Calculated properties

r2SCAN+U predicts that Sr2FeO3 [No. 71] (300 K) has a phonon frequency below which 50% of the heat is carried for a grain size of 100 nm of 103 cm^-1 and a phonon frequency below which 90% of the heat is carried for a grain size of 100 nm of 254 cm^-1.

r2SCAN+U predicts that SrNi2TeO6 [No. 146] (600 K) has a phonon frequency below which 50% of the heat is carried for a grain size of 100 nm of 67 cm^-1 and a phonon frequency below which 90% of the heat is carried for a grain size of 100 nm of 163 cm^-1.

r2SCAN+U gives La2CoGeO6 [No. 14] (300 K) a phonon frequency below which 50% of the heat is carried for a grain size of 100 nm of 66 cm^-1 and a phonon frequency below which 90% of the heat is carried for a grain size of 100 nm of 276 cm^-1.

r2SCAN+rVV10 predicts that In2Se3 (indium(III) selenide) [No. 44] (300 K) has a phonon frequency below which 50% of the heat is carried for a grain size of 100 nm of 43 cm^-1 and a phonon frequency below which 90% of the heat is carried for a grain size of 100 nm of 85 cm^-1.

r2SCAN+rVV10 predicts that Sr2MgSb2 [No. 36] (300 K) has a phonon frequency below which 50% of the heat is carried for a grain size of 100 nm of 47 cm^-1 and a phonon frequency below which 90% of the heat is carried for a grain size of 100 nm of 96 cm^-1.

r²SCAN predicts that Rb3BiO3 [No. 198] (300 K) has a phonon frequency below which 50% of the heat is carried for a grain size of 100 nm of 23 cm^-1 and a phonon frequency below which 90% of the heat is carried for a grain size of 100 nm of 73 cm^-1.

r2SCAN+rVV10 gives Cd4ZnTe5 [No. 160] (300 K) a phonon frequency below which 50% of the heat is carried for a grain size of 100 nm of 34 cm^-1 and a phonon frequency below which 90% of the heat is carried for a grain size of 100 nm of 89 cm^-1.

r²SCAN gives LuTa7O19 [No. 188] (300 K) a phonon frequency below which 50% of the heat is carried for a grain size of 100 nm of 91 cm^-1 and a phonon frequency below which 90% of the heat is carried for a grain size of 100 nm of 338 cm^-1.

r²SCAN predicts that BiIrS [P213] (at 300 K) has a phonon frequency below which 50% of the heat is carried for a grain size of 100 nm of 65 cm^-1 and a phonon frequency below which 90% of the heat is carried for a grain size of 100 nm of 101 cm^-1.

r2SCAN+rVV10 predicts that CdAl4Sb4S [No. 160] (600 K) has a phonon frequency below which 50% of the heat is carried for a grain size of 100 nm of 65 cm^-1 and a phonon frequency below which 90% of the heat is carried for a grain size of 100 nm of 107 cm^-1.

r²SCAN gives AgZnInF6 [No. 163] (300 K) a phonon frequency below which 50% of the heat is carried for a grain size of 100 nm of 42 cm^-1 and a phonon frequency below which 90% of the heat is carried for a grain size of 100 nm of 197 cm^-1.

r²SCAN predicts that BaSrNF [No. 160] (300 K) has a phonon frequency below which 50% of the heat is carried for a grain size of 100 nm of 68 cm^-1 and a phonon frequency below which 90% of the heat is carried for a grain size of 100 nm of 242 cm^-1.

r²SCAN predicts that CuIn5S8 [No. 5] (300 K) has a phonon frequency below which 50% of the heat is carried for a grain size of 100 nm of 40 cm^-1 and a phonon frequency below which 90% of the heat is carried for a grain size of 100 nm of 72 cm^-1.

r²SCAN gives Ba3Sc2MoO9 [No. 164] (600 K) a phonon frequency below which 50% of the heat is carried for a grain size of 100 nm of 85 cm^-1 and a phonon frequency below which 90% of the heat is carried for a grain size of 100 nm of 321 cm^-1.

r²SCAN gives 18H-silicon carbide (600 K) a phonon frequency below which 50% of the heat is carried for a grain size of 100 nm of 290 cm^-1 and a phonon frequency below which 90% of the heat is carried for a grain size of 100 nm of 471 cm^-1.

r²SCAN predicts that Eu2H3Br [P-3m1] (at 300 K) has a phonon frequency below which 50% of the heat is carried for a grain size of 100 nm of 64 cm^-1 and a phonon frequency below which 90% of the heat is carried for a grain size of 100 nm of 102 cm^-1.

r²SCAN gives LaCuZnP2 [No. 156] (600 K) a phonon frequency below which 50% of the heat is carried for a grain size of 100 nm of 63 cm^-1 and a phonon frequency below which 90% of the heat is carried for a grain size of 100 nm of 108 cm^-1.

r²SCAN gives Nd2WO6 (neodymium oxytungstate) [No. 19] (600 K) a phonon frequency below which 50% of the heat is carried for a grain size of 100 nm of 47 cm^-1 and a phonon frequency below which 90% of the heat is carried for a grain size of 100 nm of 138 cm^-1.

r²SCAN predicts that ScCrN2 [No. 166] (600 K) has a phonon frequency below which 50% of the heat is carried for a grain size of 100 nm of 190 cm^-1 and a phonon frequency below which 90% of the heat is carried for a grain size of 100 nm of 395 cm^-1.

r2SCAN+U predicts that SrMn(PO4)2 [P-3] (at 600 K) has a phonon frequency below which 50% of the heat is carried for a grain size of 100 nm of 172 cm^-1 and a phonon frequency below which 90% of the heat is carried for a grain size of 100 nm of 513 cm^-1.

r²SCAN gives SrGeWO6 [No. 149] (600 K) a phonon frequency below which 50% of the heat is carried for a grain size of 100 nm of 60 cm^-1 and a phonon frequency below which 90% of the heat is carried for a grain size of 100 nm of 168 cm^-1.

r²SCAN predicts that NdTa7O19 (neodymium heptatantalate) [No. 188] (300 K) has a phonon frequency below which 90% of the heat is carried for a grain size of 100 nm of 310 cm^-1.

r²SCAN predicts that Sr4RhTaO8 [No. 65] (300 K) has a phonon frequency below which 50% of the heat is carried for a grain size of 100 nm of 115 cm^-1 and a phonon frequency below which 90% of the heat is carried for a grain size of 100 nm of 526 cm^-1.

r²SCAN predicts that La4Ge3S12 [No. 161] (300 K) has a phonon frequency below which 50% of the heat is carried for a grain size of 100 nm of 38 cm^-1 and a phonon frequency below which 90% of the heat is carried for a grain size of 100 nm of 123 cm^-1.

r2SCAN+U gives Ba2CrSbO6 [Fm-3m] (at 600 K) a phonon frequency below which 50% of the heat is carried for a grain size of 100 nm of 93 cm^-1 and a phonon frequency below which 90% of the heat is carried for a grain size of 100 nm of 267 cm^-1.

r²SCAN gives BaMn2P2 [No. 139] (300 K) a phonon frequency below which 50% of the heat is carried for a grain size of 100 nm of 79 cm^-1 and a phonon frequency below which 90% of the heat is carried for a grain size of 100 nm of 172 cm^-1.

r2SCAN+rVV10 predicts that BiSiSe3 [R-3] (at 300 K) has a phonon frequency below which 50% of the heat is carried for a grain size of 100 nm of 33 cm^-1 and a phonon frequency below which 90% of the heat is carried for a grain size of 100 nm of 89 cm^-1.

r²SCAN predicts that BiCd2SbO6 [No. 146] (300 K) has a phonon frequency below which 50% of the heat is carried for a grain size of 100 nm of 52 cm^-1 and a phonon frequency below which 90% of the heat is carried for a grain size of 100 nm of 272 cm^-1.

r2SCAN+U+rVV10 predicts that Tl2Mn3Cl8 [No. 12] (300 K) has a phonon frequency below which 50% of the heat is carried for a grain size of 100 nm of 27 cm^-1 and a phonon frequency below which 90% of the heat is carried for a grain size of 100 nm of 128 cm^-1.

r²SCAN predicts that CaMgSnO4 [No. 74] (600 K) has a phonon frequency below which 50% of the heat is carried for a grain size of 100 nm of 82 cm^-1 and a phonon frequency below which 90% of the heat is carried for a grain size of 100 nm of 263 cm^-1.

r2SCAN+rVV10 gives PtGeSe4 [C2/m] (at 300 K) a phonon frequency below which 50% of the heat is carried for a grain size of 100 nm of 69 cm^-1 and a phonon frequency below which 90% of the heat is carried for a grain size of 100 nm of 132 cm^-1.

r²SCAN gives NaYGeO4 [Pnma] (at 300 K) a phonon frequency below which 50% of the heat is carried for a grain size of 100 nm of 79 cm^-1 and a phonon frequency below which 90% of the heat is carried for a grain size of 100 nm of 190 cm^-1.